DFT results

Crystal & Symmetry & Theory & Result \\
\hline
orthorhombic NaK$_{3}$P$_{2}$O$_{7}$ & C222$_{1}$ & DFT (r2SCAN) & mean Bader charge (K) 0.87 e; mean Bader charge (Na) 0.88 e; mean Bader charge (P) 3.84 e; mean Bader charge (O) -1.60 e \\
monoclinic CoScAs & P2$_{1}$/m & DFT (r2SCAN) & mean Bader charge (Sc) 1.53 e; mean Bader charge (Co) -0.23 e; mean Bader charge (As) -1.30 e \\
triclinic C$_{10}$H$_{28}$Cl$_{4}$P$_{4}$Si & P$\bar{1}$ & r2SCAN+rVV10 & mean Bader charge (Si) 2.68 e; mean Bader charge (C) -0.78 e; mean Bader charge (P) 1.61 e; mean Bader charge (H) 0.06 e; mean Bader charge (Cl) -0.76 e \\
ZrCu4Zn4 & I4/mmm & DFT (r2SCAN) & mean Bader charge (Zr) 1.51 e; mean Bader charge (Cu) -0.38 e; mean Bader charge (Zn) 0.01 e \\
cubic Ta$_{4}$AlS$_{8}$ & F$\bar{4}$3m & DFT (r2SCAN) & mean Bader charge (Al) 2.33 e; mean Bader charge (Ta) 1.73 e; mean Bader charge (S) -1.16 e \\
Ti5GaSi2 & I4/mcm & DFT (r2SCAN) & mean Bader charge (Ti) 1.04 e; mean Bader charge (Ga) -1.79 e; mean Bader charge (Si) -1.71 e \\
Dy4CoCd & F-43m & DFT (r2SCAN) & mean Bader charge (Dy) 0.88 e; mean Bader charge (Co) -2.13 e; mean Bader charge (Cd) -1.33 e \\
Gd2Ni12As7 & P-6 & DFT (r2SCAN) & mean Bader charge (Gd) 1.58 e; mean Bader charge (Ni) 0.04 e; mean Bader charge (As) -0.52 e \\
USi2 & I41/amd & DFT (r2SCAN) & mean Bader charge (U) 1.38 e; mean Bader charge (Si) -0.69 e \\
rhombohedral Zn$_{16}$RuLa$_{2}$ & R3m & DFT (r2SCAN) & mean Bader charge (La) 1.41 e; mean Bader charge (Ru) -0.69 e; mean Bader charge (Zn) -0.13 e \\
LiYMo3O8 & P3m1 & r2SCAN+U & mean Bader charge (Li) 0.88 e; mean Bader charge (Y) 2.34 e; mean Bader charge (Mo) 2.31 e; mean Bader charge (O) -1.27 e \\
Zr4PdAg & P4/mmm & DFT (r2SCAN) & mean Bader charge (Pd) -1.53 e; mean Bader charge (Ag) -1.18 e \\
Y2Fe15Al2 & R-3m & DFT (r2SCAN) & mean Bader charge (Y) 1.65 e; mean Bader charge (Fe) -0.34 e; mean Bader charge (Al) 0.92 e \\
cubic GaAuTi & F$\bar{4}$3m & DFT (r2SCAN) & mean Bader charge (Ti) 1.55 e; mean Bader charge (Au) -1.77 e; mean Bader charge (Ga) 0.22 e \\
C16H8N2 & P-1 & r2SCAN+rVV10 & mean Bader charge (C) 0.12 e; mean Bader charge (H) 0.08 e; mean Bader charge (N) -1.27 e \\
monoclinic H$_{2}$SI$_{2}$ & P2$_{1}$/c & r2SCAN+rVV10 & mean Bader charge (H) 0.07 e; mean Bader charge (S) 0.05 e; mean Bader charge (I) -0.09 e \\
monoclinic UCs$_{4}$Br$_{7}$ & C2/m & r2SCAN+U & mean Bader charge (Cs) 0.86 e; mean Bader charge (U) 2.00 e; mean Bader charge (Br) -0.78 e \\
cubic LaCa$_{6}$Te$_{8}$ & Fm$\bar{3}$m & r2SCAN+rVV10 & mean Bader charge (Ca) 1.47 e; mean Bader charge (La) 1.70 e; mean Bader charge (Te) -1.32 e \\
monoclinic La$_{4}$CTe & C2/c & DFT (r2SCAN) & mean Bader charge (La) 0.89 e; mean Bader charge (C) -2.02 e; mean Bader charge (Te) -1.56 e \\
monoclinic Ni$_{2}$Mg$_{3}$La$_{3}$ & C2/m & DFT (r2SCAN) & mean Bader charge (La) 0.92 e; mean Bader charge (Mg) 0.30 e; mean Bader charge (Ni) -1.84 e \\
cubic AlCuNiNb & F$\bar{4}$3m & DFT (r2SCAN) & mean Bader charge (Nb) 1.05 e; mean Bader charge (Ni) -1.36 e; mean Bader charge (Cu) -1.03 e; mean Bader charge (Al) 1.34 e \\
rhombohedral GaIn$_{2}$Ag$_{4}$Ca & R$\bar{3}$m & DFT (r2SCAN) & mean Bader charge (Ca) 1.39 e; mean Bader charge (Ag) -0.45 e; mean Bader charge (In) 0.10 e; mean Bader charge (Ga) 0.21 e \\
tetragonal NpInFeO$_{6}$ & P4$_{2}$nm & r2SCAN+U & mean Bader charge (Fe) 1.98 e; mean Bader charge (In) 2.03 e; mean Bader charge (Np) 2.87 e; mean Bader charge (O) -1.15 e \\
Na2MnI2Br2 & Cmmm & r2SCAN+U+rVV10 & mean Bader charge (Na) 0.87 e; mean Bader charge (Mn) 1.27 e; mean Bader charge (I) -0.68 e; mean Bader charge (Br) -0.82 e \\
orthorhombic GaBi (gallium bismide) & Fmmm & r2SCAN+rVV10 & mean Bader charge (Ga) 0.03 e; mean Bader charge (Bi) -0.03 e \\
Rb2TiSi6O15 & Cc & DFT (r2SCAN) & mean Bader charge (Rb) 0.91 e; mean Bader charge (Ti) 2.46 e; mean Bader charge (Si) 3.34 e; mean Bader charge (O) -1.62 e \\
orthorhombic BaAsS$_{3}$ & Pna2$_{1}$ & r2SCAN+rVV10 & mean Bader charge (Ba) 1.53 e; mean Bader charge (As) 0.93 e; mean Bader charge (S) -0.82 e \\
BaSr2Ag3 & P4/mmm & DFT (r2SCAN) & mean Bader charge (Ba) 1.11 e; mean Bader charge (Sr) 1.29 e; mean Bader charge (Ag) -1.23 e \\
trigonal Ga$_{2}$CrV$_{3}$C$_{2}$ & P3m1 & DFT (r2SCAN) & mean Bader charge (V) 1.22 e; mean Bader charge (Cr) 0.98 e; mean Bader charge (Ga) -0.58 e; mean Bader charge (C) -1.73 e \\
rhombohedral Cr$_{3}$NiNa$_{4}$Se$_{8}$ & R$\bar{3}$m & DFT (r2SCAN) & mean Bader charge (Na) 0.85 e; mean Bader charge (Ni) 0.68 e; mean Bader charge (Cr) 1.29 e; mean Bader charge (Se) -0.99 e \\
BaCo2Si2O7 & C2/c & r2SCAN+U & mean Bader charge (Ba) 1.68 e; mean Bader charge (Co) 1.39 e; mean Bader charge (Si) 3.31 e; mean Bader charge (O) -1.58 e \\
tetragonal NH$_{4}$TlCl$_{4}$ & I4$_{1}$/a & r2SCAN+rVV10 & mean Bader charge (Tl) 1.37 e; mean Bader charge (N) -1.14 e; mean Bader charge (H) 0.49 e; mean Bader charge (Cl) -0.55 e \\